crystal & symmetry & case & theory & remark & result \\
\hline
Co2Ag2Cu & - & (001)-oriented film, roughly 11 angstroms thick, using the ordered phase's crystallographic axes, outermost silver atoms replaced by ruthenium & r2SCAN meta-GGA & doubtful & E_vac − E_F 4.83 eV \\
YRh2Zn3 & Cmcm & - & r2SCAN meta-GGA & - & σ_abs/V for a small spherical nanoparticle in water at λ = 400–700 nm 21 μm²/μm³; σ_abs/V for a small spherical nanoparticle in water at λ = 700–1350 nm 5.5 μm²/μm³ \\
PtAu3 & Pm-3m & keeping the PtPd3 lattice & DFT (PBEsol) & - & average DOS within approximately ±0.2 eV of the Fermi level 0.419 states/eV per atom; ⟨v_F⟩ 7.837 10⁵ m/s; polarization-averaged intraband plasma energy 7.624 eV; mean ρ_0 × λ over crystal directions 8.087 10⁻¹⁶ Ω m² \\
TaNb3V4O20 & Pm & n-type carriers & HSE06 + SOC & - & (PF/τ)_max (300 K) 6.5 ×10¹⁰ W/(m K² s); (PF/τ)_max (600 K) 17 ×10¹⁰ W/(m K² s); (PF/τ)_max (900 K) 25 ×10¹⁰ W/(m K² s) \\
Y3InN & Pm-3m & - & Meep, on r²SCAN & - & wire-grid polarizer extinction ratio at 365 nm 20.4 dB; TM transmittance of the wire-grid polarizer at 365 nm 64 % \\
(0 1 0)-oriented Ga3NAsSb surface & Imm2 & d_slab = 5.9 Å & MACE-MPA-0 (machine-learned potential) & - & surface energy σ 0.37 J m-2 \\
hexagonal lanthanum(III) oxide & - & complex formed by N incorporated on the O sublattice and N incorporated on the O sublattice & HSE06 hybrid DFT & a level of N_O–N_O may be missing & association energy (isolated defects minus complex) for Fermi level in the middle of the gap 1.29 eV; association energy (isolated defects minus complex) for Fermi level at the conduction band minimum -0.14 eV; association energy (isolated defects minus complex) for neutral pair from neutral constituents 0.98 eV \\
RuS3O9 & Cc & - & r2SCAN meta-GGA & - & C11 63.3 GPa; C12 21.7 GPa; C13 8.4 GPa; C22 50.3 GPa; C23 16.2 GPa; C33 65.9 GPa \\
Mg2SnGeP4 & I-4 & Ge vacancy & r²SCAN with HSE06 band edges & - & N_unpaired (q = +2) 0.00; N_unpaired (q = +1) 1; N_unpaired (q = 0) 0.00; N_unpaired (q = -2) 0.00 \\
Sc3RhB7 & Cmcm & - & r2SCAN meta-GGA & - & reflectance at a wavelength of 450 nm 43 %; reflectance at a wavelength of 550 nm 44 %; reflectance at a wavelength of 633 nm 45 %; reflectance at a wavelength of 650 nm 45 % \\
Mn3GaN & Pm-3m & - & r2SCAN meta-GGA & - & ρ 6.52 g/cm³; energy relative to competing phases -13 meV/atom; E_coh 3.87 eV atom⁻¹; DOS at E_F 0.53 per eV per atom \\
KCu2TiCl8 & P-1 & - & HSE06 hybrid DFT & - & theoretical minimum direct band gap 0.93 eV \\